DFT results

When hexagonal Nb₂V₃Pt (#194) is calculated with r2SCAN, the unscreened plasma energy of free electrons is 3.10 eV, the least unscreened plasma energy over polarisations is 2.80 eV, the lowest plasmon is 9.66 eV, the sunlight absorbed by an opaque piece is 38 %, the daylight through a 10 nm film is 14 % and the width of hyperbolic range is 0.00 eV.
We ran r2SCAN + spin-orbit coupling on rhombohedral K₄BeP₂ (#166) and found that its r2SCAN gap with the coupling is 1.61 eV.
When tetragonal LiCd₂GaTe₄ (#121) is calculated with SevenNet-0 (machine-learned potential), the lowest optical phonon at the zone centre (negative if imaginary) is 37.44 cm⁻¹.
We ran HISS+SOC on rhombohedral ordered Cd₀.₇₅Mg₀.₂₅S₀.₅Te₀.₅ (#160) and found that its theoretical band gap is 1.02 eV.
We ran r2SCAN on orthorhombic In₄GaSb₃Te₃ (#25) and found that its highest zone-centre vibration of the computed cell is 209.4 cm⁻¹ and its energy of mixing from Ga5Sb3Te3 and In5Sb3Te3 in the Pmm2 structure is -2.178 meV/atom.
When rhombohedral Mo₆SbS₈ (#148) is calculated with r2SCAN, the plasma frequency is 1.49 eV, the rms Fermi velocity is 1.92 ×10⁵ m/s, the resistivity times mean free path is 44.1 ×10⁻¹⁶ Ω m², the lowest plasma frequency is 1.16 eV, the highest plasma frequency is 2.00 eV and the resistivity times mean free path along best axis is 25.9 ×10⁻¹⁶ Ω m².
When tetragonal Ta₂VRh₉ (#123) is calculated with r2SCAN, the states at the Fermi level per eV per atom of its element (Ta 5d) is 0.18, the states at the Fermi level per eV per atom of its element (V 3d) is 0.47 and the states at the Fermi level per eV per atom of its element (Rh 4d) is 0.48.
We ran r2SCAN on orthorhombic Ba₂Pt₈Ge (#38) and found that its unscreened plasma energy of free electrons is 3.03 eV, its least unscreened plasma energy over polarisations is 2.69 eV, its plasmonic quality −ε1/ε2 at 633 nm is 0.16, its sunlight absorbed by an opaque piece is 40 %, its daylight through a 10 nm film is 22 % and its width of hyperbolic range is 0.00 eV.
We ran r2SCAN+rVV10 on rhombohedral Sr₂AuAl (#160) and found that its volume is 35.1 Å³/atom.
We ran r2SCAN+U on orthorhombic MnGa₂WO₈ (#65) and found that its hole mass (along a) is 1.5 m_e, its hole mass (along b) is 2.3 m_e and its hole mass (along c) is 2.8 m_e.
When trigonal ordered Mg₀.₅Zn₁.₅PtSi (#156) is calculated with r2SCAN, the interband ε2 (0.5 eV) is 31, the interband ε2 (0.75 eV) is 19, the interband ε2 (1 eV) is 16, the interband ε2 (1.25 eV) is 13, the interband ε2 (1.5 eV) is 12 and the interband ε2 (2 eV) is 14.
When K2NiF4-type SrLaCoO₄ (#107) (at 600 K) is calculated with r2SCAN+U, the frequency below which heat is carried in 100 nm grains (50%) is 92 cm-1 and the frequency below which heat is carried in 100 nm grains (90%) is 375 cm-1.
When tetragonal MnFeN₂ (#122) is calculated with HSE06, the theoretical gap of one spin is 2.49 eV.
When NdAuAl (Pnma) is calculated with r2SCAN, the resistivity times mean free path along worst axis is 25.0 ×10⁻¹⁶ Ω m².
When electrons in Cs2PdC2 (P-3m1) is calculated with r2SCAN + spin-orbit coupling, the Seebeck coefficient at 300 K (doping 1e+18 per cm³) is -504 μV/K, the Seebeck coefficient at 300 K (doping 1e+19 per cm³) is -316 μV/K, the Seebeck coefficient at 300 K (doping 1e+20 per cm³) is -178 μV/K and the Seebeck coefficient at 300 K (doping 1e+21 per cm³) is -68 μV/K.
We ran r2SCAN with HSE06's shift on melt-quenched amorphous GeSbTe (atomic ratio Ge:Sb:Te = 16:20:64) (remark: a learned potential made the glass; this method failed a lab check: Tauc gap, between like materials) and found that its theoretical Tauc gap is 0.468 eV.
We ran r2SCAN on tetragonal Sr₂Cu₆Ge₂P₃ (#139) and found that its absorption of a small sphere in water (400 to 700 nm) is 15 μm²/μm³ and its absorption of a small sphere in water (700 to 1350 nm) is 12 μm²/μm³.
We ran r2SCAN + spin-orbit coupling on hexagonal ordered NaSe₀.₅S₀.₅ (#187) and found that its r2SCAN gap with the coupling is 1.02 eV.
When MgAl2O4 (Fd-3m) is measured, the linear thermal expansion coefficient is 8.8 10⁻⁶/K (spinel, 313 to 1073 K, commercial ceramic, nominal composition, density 3.3 g/cm3). When magnesium aluminate spinel is calculated with r2SCAN, the mean linear thermal expansion at 300 K in the full quasi-harmonic approximation by r2SCAN is 5.8 10⁻⁶/K, the share of the positive part of the expansion at 300 K that modes with a negative Grüneisen parameter cancel, by r2SCAN is 2 % and the ratio of the lattice thermal conductivity to the linear expansion at 300 K in r2SCAN is 6.27 MW/m.
When rhombohedral ScAl₂CON (#166) is calculated with G0W0 from r2SCAN, the theoretical least direct gap by G0W0 with spin-orbit coupling is 2.61 eV and the theoretical excess of the least direct gap over the band gap by G0W0 with spin-orbit coupling is 1.18 eV.
We ran r2SCAN on hexagonal Y₃NiPt₂Sn₃ (#189) and found that its states at the Fermi level is 0.28 per eV per atom.
We ran HSEsol on hexagonal CsTaTe₃ (#186) and found that its volume is 35.4 Å³/atom.
When Ba3Sb4 (Fdd2) is calculated with r2SCAN+rVV10, the energy of formation is -1.10 eV/atom.
When SiC(111)B [F4̄3m]/BP(111)A, coincidence cell 3 is calculated with HSE06 (remark: not checked against measurements), the valence offset (film less substrate) is -2.04 eV and the conduction offset (film less substrate) is -1.77 eV.
When monoclinic RbCoCrF₆ (#12) is calculated with the RPA on the spins' coupling (on r2SCAN+U's orbitals), the lead of parallel spins by the RPA is -6 meV per magnetic atom and the coupling across one anion by the RPA is -1.5 meV.
We ran r2SCAN+rVV10 on Pd₃B(010)/Mo₂B(101), coincidence cell 2 and found that its work of separation is 3.86 J/m², its shortest distance across is 2.18 Å and its contact potential is 0.272 eV.
When Ba2Cu2AmNbO8 (P4/mmm) is calculated with r2SCAN, the net moment is 0.00 μB/atom.
We ran r2SCAN+U and HSE06 on tetragonal MnGaMoO₆ (#102) and found that its strongest infrared line is 447 cm-1, its strongest infrared line's intensity is 3142 km/mol, its total infrared intensity is 12994 km/mol and its highest polar longitudinal frequency is 772 cm-1.
We ran r2SCAN on Ti2Zn3Al3 (P4mm) and found that its net moment is 0.00 μB/atom.
When tetragonal Sr₂ZnTe₂F₂ (#115) is calculated with PBEsol, the mean electron mass is 0.23 m_e.
When triclinic MnSc₂VO₆ (#1) is calculated with HSE06, the theoretical band gap is 2.45 eV.
We ran HISS on tetragonal MgIn₂Se₄ (magnesium indium selenide) (#121) (+1.6% biaxial strain in the (110) plane) (remark: without LO-TO splitting) and found that its top optical phonon is 276 cm-1.